Computed values

We ran r2SCAN+rVV10 on tetragonal Li2PbSn2 (space group I4/mmm) and found that its total spin moment is 0.00 μB per formula unit.
We ran DFT-r2SCAN on monoclinic NaEr(PO4)F (space group C2/m) (remark: 4f moments left out) and found that its magnetic moment is 0.00 μB per formula unit.
When KSmSe2 (space group R-3m) is calculated with DFT-PBEsol (remark: other calculations of this phase find no net moment), the net moment is 5.00 μB/formula unit.
We ran r2SCAN+U on monoclinic La3U2O10 (space group Cm) and found that its total spin moment is 1.00 μB/formula unit.
When orthorhombic Fe3PtPdNi7 (space group Fmmm) is calculated with DFT-r2SCAN (remark: another spin order may be lower), the net moment is 15.62 μB/formula unit.
When Ba3AsN (space group Pnma) is calculated with r2SCAN+rVV10, the magnetic moment is 0.00 μB/formula unit.
We ran r2SCANh on Ca3AsN (space group Pm-3m) and found that its magnetic moment is 0.00 μB/formula unit.
When orthorhombic CaB2C6 (space group Fmm2) is calculated with r2SCAN+rVV10, the magnetic moment per formula unit is 0.00 μB.
We ran r2SCAN+rVV10 on orthorhombic PuOF2 (space group Cmc21) and found that its total magnetic moment is 0.00 μB per formula unit.
We ran DFT-r2SCAN on rhombohedral Ti2PdAl3 (space group R-3m) (remark: another spin order may be lower) and found that its magnetic moment is 2.33 μB/formula unit.
We ran r2SCAN+rVV10 on triclinic C16H14CoN2O5 (space group P-1) and found that its total magnetic moment is 0.00 μB per formula unit.
We ran r2SCAN+rVV10 on tetragonal BaMnSb2 (space group I4/mmm) and found that its net moment is 0.00 μB/formula unit.
We ran r2SCAN+rVV10 on tetragonal RbPb2Br5 (space group I4/mcm) and found that its total spin moment is 0.00 μB/formula unit.
We ran DFT-r2SCAN on elpasolite Cs2NaScF6 (space group Fm-3m) and found that its magnetic moment is 0.00 μB per formula unit.
When trigonal IrSeBr (space group P-3m1) is calculated with DFT-r2SCAN, the magnetic moment is 0.00 μB/formula unit.
We ran BLYP on orthorhombic Eu3Sb4S9 (space group Pnma) (remark: it relaxed far from the starting structure) and found that its total magnetic moment per formula unit is 20.50 μB.
We ran r2SCAN+rVV10 on orthorhombic Tl2Cu2SnSe4 (space group Ibam) and found that its total spin moment is 0.00 μB/formula unit.
When orthorhombic Cu2ZnGeSe2S2 (space group Pmn21) is calculated with DFT-r2SCAN, the magnetic moment is 0.00 μB per formula unit.
We ran r2SCAN0 on triclinic Y8Al7CrO24 (space group P-1) (remark: the magnetic order is undecided) and found that its magnetic moment is 3.00 μB/formula unit.
We ran DFT-r2SCAN on YUS3 (space group Pnma) and found that its total spin moment is 0.00 μB/formula unit.
When hexagonal Mn3Sn is calculated with DFT-PBEsol (remark: other calculations of this phase find no net moment), the total magnetic moment per formula unit is 4.94 μB.
We ran r2SCAN0 on rhombohedral CaSnF6 (space group R-3) and found that its magnetic moment is 0.00 μB per formula unit.
When monoclinic RuC2O2Cl2 (space group C2/c) is calculated with DFT-r2SCAN, the magnetic moment per formula unit is 0.00 μB.
When cubic MnRh2Lu (space group Fm-3m) is calculated with DFT-PBE, the magnetic moment per formula unit is 4.39 μB.